ThCo2SiC (space group #63) / r²SCAN / Co–C nearest-neighbor distance: 1.81 Å / Co–Si nearest-neighbor distance: 2.40 Å / Th–C nearest-neighbor distance: 2.64 Å
potassium neptunium plutonium oxide (K4NpPu3O8) (space group #166) / r²SCAN+U / Pu–O nearest-neighbor distance: 2.39 Å / Np–O nearest-neighbor distance: 2.40 Å / K–O nearest-neighbor distance: 2.83 Å
Ru2GeSi (space group #123) / r²SCAN / Ru–Ge nearest-neighbor distance: 2.57 Å / Ru–Si nearest-neighbor distance: 2.57 Å
Ca-Ir-In-Ga compound CaIrInGa (space group #12) / r²SCAN / Ir–Ga nearest-neighbor distance: 2.52 Å / Ir–In nearest-neighbor distance: 2.79 Å / Ca–Ir nearest-neighbor distance: 2.95 Å
AcGaWO6 (space group P312) / r²SCAN / W–O nearest-neighbor distance: 1.92 Å / Ga–O nearest-neighbor distance: 1.98 Å / Ac–O nearest-neighbor distance: 2.54 Å
LiAlP2Se6 (space group #5) / r²SCAN+rVV10 / P–Se nearest-neighbor distance: 2.20 Å / Al–Se nearest-neighbor distance: 2.57 Å / Li–Se nearest-neighbor distance: 2.75 Å
Re-Al compound Re2Al (space group #139) / r²SCAN / shortest Re–Re bond length: 2.61 Å / Re–Al nearest-neighbor distance: 2.66 Å
iron cobalt copper nitride (FeCo2CuN) (space group #123) / r²SCAN / Co–N nearest-neighbor distance: 1.86 Å / Fe–N nearest-neighbor distance: 1.90 Å / Fe–Cu nearest-neighbor distance: 2.63 Å
CaCl3F12 (space group #161) / r²SCAN / Cl–F nearest-neighbor distance: 1.68 Å / Ca–F nearest-neighbor distance: 2.25 Å
AuSiF6 (space group #2) / r²SCAN+rVV10 / Si–F nearest-neighbor distance: 1.64 Å / Au–F nearest-neighbor distance: 2.13 Å
PbGeTe2 (space group #166) / r²SCAN+rVV10 / Ge–Te nearest-neighbor distance: 3.01 Å / Pb–Te nearest-neighbor distance: 3.22 Å
strontium palladium antimonide (Sr2Pd12Sb7) (space group #147) / r²SCAN / Pd–Sb nearest-neighbor distance: 2.64 Å / Sr–Sb nearest-neighbor distance: 3.38 Å